Simulation summary

β-Zr₂N₂S
functional: hybrid DFT (HSE06)
total magnetic moment per atom: 0.00 Bohr magnetons per atom

MgNiO₂ (I4₁/amd)
functional: r²SCAN+U
total magnetic moment per atom: 0.00 Bohr magnetons per atom